Computed values

1. Cu5Mg3 (space group P4/mmm): DFT-r2SCAN ρλ along the worst axis 9.46 ×10⁻¹⁶ Ω m²
2. BaTlNaO3 (space group C2/c): DFT-r2SCAN hull distance 0.0 meV atom⁻¹, cohesive energy per atom 4.02 eV per atom, density 7.02 g/cm3, formation energy E_f calculated with spin–orbit coupling (SOC) -1.719 eV per atom
3. alpha-Al2O3 (space group R-3c), La on Al's site next to interstitial Cu: PBE0 (remark: La_Al–Cu_i(+2) is lower with its parts further apart) charge-state transition level (2+/3+) referenced to the VBM 1.31 eV, charge-state transition level (1+/2+) referenced to the VBM 3.08 eV
4. MgIn2F8 (space group C2/m): DFT-r2SCAN high-frequency relative permittivity 2.29, phonon contribution to the static permittivity 4.52, n 1.51, birefringence Δn 0.049, electronic zero-frequency reflectivity R(0) 0.042, electronic polarizability 9.75 Å³ per formula unit
5. rock-salt SrSe (space group Fm-3m), r2SCAN+rVV10 optimized structure: G₀W₀@HSE06 theoretical VBM–CBM gap 4.17 eV [expt.: optical gap = 3.73 eV (NaCl type, 300 K, absorption edge)]
6. V4HgO10 (space group C2/m): r2SCAN+U theoretical VBM–CBM gap 0.00 eV
7. C12H16NiO2S8 (space group P-1): DFT-HSE06 theoretical lowest direct bandgap 0.96 eV, theoretical band gap in the presence of spin-orbit coupling 0.96 eV
8. Ga2TiZn (space group P4/mmm): DFT-PBEsol (remark: without LO-TO splitting) highest Γ-point phonon frequency 277 cm-1
9. Bi4CuLa2 (space group P-4m2): DFT-r2SCAN ratio of the two largest principal plasma energies (smaller/larger) 1, solar absorptance αs (flat surface) 44 %, daylight transmittance at a film thickness of 200 nm 0.00 %, LSPR quality factor −ε′/ε″ (λ = 555 nm) 0.00, reflectance R at λ = 555 nm 41 %, reflectance contrast between polarisations at 555 nm 5 points
10. K2MnV2O7 (space group P-421m), (001) surface, ending in 2 K over 2 O, from the bulk band edges: r2SCAN+U surface IP 3.53 eV
11. Pt3TiMg2 (space group P4/mmm): DFT-r2SCAN absolute local spin moment on Ti including SOC 0.53 μ_B, net spin magnetic moment including spin–orbit interaction 0.67 μB per formula unit
12. CsAgInF6 (space group Imma): DFT-r2SCAN zz component of the Cs electric-field-gradient tensor in its principal axis system 4.07 ×10²¹ V/m², Cs quadrupolar asymmetry parameter ηQ 0.86, Cs quadrupolar coupling magnitude 0.338 MHz, maximum cesium nuclear quadrupole resonance (NQR) frequency 0.067 MHz, zz component of the Ag electric-field-gradient tensor in its principal axis system 23.2 ×10²¹ V/m², Ag quadrupolar asymmetry parameter ηQ 0.11
13. YMnInSe3 (space group P21/m): DFT-HSE06 theoretical lowest direct bandgap 2.21 eV
14. SrVGe3 (space group P63/mmc): DFT-r2SCAN average volume per atom 19.7 A^3/atom
15. amorphous Fe67B15Mo10Al8: DFT-r2SCAN (remark: a learned potential made the glass) constant-volume specific heat (harmonic approximation, 500 K) 0.464 kJ/(kg K), constant-volume specific heat (harmonic approximation, 600 K) 0.471 kJ/(kg K)
16. La4SrSb5 (space group Immm): r2SCAN+rVV10 (remark: metallic, and in good metals electrons carry most of the heat) ratio of bulk modulus to shear modulus 2.22, longitudinal speed of sound 3.74 km/s, transverse speed of sound 1.99 km/s, average speed of sound 2.22 km/s, Debye temperature TD 202 K, κ_min 0.40 W m⁻¹ K⁻¹
17. hexagonal LiPd (10-11) on a rhombohedral LiTaO3 (11-20) substrate: r2SCAN+rVV10 (remark: this method failed a lab check: work of separation) work of interfacial separation 1.34 J/m²
18. Li3Ni3O3F5 (space group Cm): r2SCAN+U net spin moment 0.00 μ_B/atom
19. inverse spinel Ga2CoO4 (space group Imma): PBE0 lattice constant a 5.790 angstrom, lattice constant b 5.928 angstrom, lattice parameter c 8.348 angstrom
20. fluorite-type In2Au: DFT-r2SCAN Fermi-level DOS including spin-orbit effects 0.32 per eV per atom
21. CrPoBr (space group P3m1): r2SCAN+rVV10 shifted to the HSE06 gap theoretical offset of the absorption onset above the band gap 1.57 eV, energy at which direct absorption first reaches 10 per micrometre 2.07 eV, optical absorption coefficient for vertical transitions at a wavelength of 589 nm 15 per μm, maximum theoretical PV efficiency for a 0.5-micrometer-thick absorber (direct absorption only) 1.4 %
22. AgSeF5 (space group Cc): r2SCAN+SOC spin splitting of the valence band 27 meV, k-linear spin-splitting coefficient of the valence band 0.15 eV Å, conduction-band spin splitting Δc 12 meV, spin-splitting strength α in the conduction band 0.15 eV Å
23. ScPS4 (space group P-1), holes: HSE06+SOC thermoelectric power (TEP) at 900 K with doping of 1e+18 per cubic centimetre 752 μV K⁻¹, thermoelectric power (TEP) at 900 K with doping of 1e+19 per cubic centimetre 554 μV K⁻¹, thermoelectric power (TEP) at 900 K with doping of 1e+20 per cubic centimetre 356 μV K⁻¹, thermoelectric power (TEP) at 900 K with doping of 1e+21 per cubic centimetre 170 μV K⁻¹
24. CoAl/AlN (000-1) interface: DFT-r2SCAN interface energy 1.79 J/m²